As2SeS2 (space group P21/c)
functional: r²SCAN+rVV10
vibrational free energy at 50 K: 33 meV atom⁻¹
vibrational free energy at 100 K: 29 meV atom⁻¹
vibrational free energy at 200 K: 8 meV atom⁻¹
vibrational free energy at 298 K: -23 meV atom⁻¹
vibrational free energy at 600 K: -159 meV atom⁻¹
vibrational free energy at 1000 K: -400 meV atom⁻¹

PdPtTa₂ (space group Cmmm)
functional: optB88-vdW
softest optical mode frequency at q = 0 (negative if unstable): 61.86 cm-1